Computed values

r2SCAN predicts that the (102) surface of CoNiBe2 (space group P4/mmm) (no spin) has an E_surf of 2.95 J/m^2.
r2SCAN predicts that tetragonal Zr2NiPdAg2In2 (space group P-4m2, No. 115) has an electron occupation of the 4d subshell per zirconium atom of 3.1, an EF-referenced center of mass of the occupied Zr 4d partial DOS of -2.25 eV, an electron occupation of the 3d subshell per nickel atom of 8.9, an EF-referenced center of mass of the occupied Ni 3d partial DOS of -1.63 eV, an electron occupation of the 4d subshell per palladium atom of 9.3 and an EF-referenced center of mass of the occupied Pd 4d partial DOS of -3.29 eV.